Calculated properties

Ag3 In1 Sc4 (space group No. 166) / r2SCAN / E_above_hull 14 meV atom⁻¹ / cohesive energy (E_coh) 3.73 eV per atom / total density of states (TDOS) at EF 0.76 per eV per atom / γ_band 14.24 mJ/(mol K²) / mass per unit volume 6.24 g/cm³
As4 Ga2 Sr3 (space group No. 15) / r2SCAN+rVV10 / S_vib(50 K) 44.1 J/(mol K) / S_vib(100 K) 130.5 J/(mol K) / S_vib(200 K) 260.1 J/(mol K) / S_vib(298 K) 343.8 J/(mol K) / S_vib(600 K) 497.7 J/(mol K) / S_vib(1000 K) 611.1 J/(mol K)
Ni5 Pt7 (space group No. 123) / PBEsol, harmonic / edge ratio ν_high/ν_low of the lowest-frequency vibrational band gap calculated with PBEsol (1 if no gap opens) 1 / E_ZPE from PBEsol phonons 28.8 meV atom⁻¹ / vibrational contribution to the entropy at T = 298 K from DFT-PBEsol 418 J/(mol K)
Fe2 Ge1 H1 Mn1 (space group No. 123) / r2SCAN / E_above_hull 49 meV atom⁻¹ / cohesive energy (E_coh) 3.82 eV per atom / total density of states (TDOS) at EF 0.39 per eV per atom / γ_band 4.60 mJ/(mol K²) / mass per unit volume 7.68 g/cm³
Al5 Hf1 Pd2 (space group No. 139) / r2SCAN / E_above_hull 8 meV atom⁻¹ / cohesive energy (E_coh) 4.75 eV per atom / total density of states (TDOS) at EF 0.19 per eV per atom / γ_band 3.52 mJ/(mol K²) / mass per unit volume 7.01 g/cm³ / formation enthalpy with spin-orbit coupling -0.684 eV per atom
C1 Hf1 V2 (space group No. 139), double counting: fixed, bands: pbesol, kelvin: 600 / PBEsol+DMFT at 600 K with a fixed double counting / smaller of the magnetic-ion shares of the valence and conduction band edge states in DMFT, taken as 0 when no gap exists or a wide band sets it 0.00 % / electronic heat capacity coefficient by DMFT 12.8 mJ/(mol K²)
Ag6 Ba4 F19 (space group No. 197) / r2SCAN / E_above_hull 31 meV atom⁻¹ / cohesive energy (E_coh) 3.93 eV per atom / total density of states (TDOS) at EF 0.23 per eV per atom / γ_band 16.0 mJ/(mol K²) / mass per unit volume 5.63 g/cm³
zinc-blende MgTe / PBEsol, quasi-harmonic to first order, at constant pressure, with the electrons' part, if any / isobaric heat capacity Cp at 300 K (PBEsol) 47.0 J/(mol K)